Sc4HfCu (P4/mmm) was studied in PET-OMat-S (machine-learned potential), where its bulk modulus equals 64 GPa.
Within SCAN, Pt2NiGa (P4/mmm) is found to have a net magnetic moment of 0.22 μB/atom.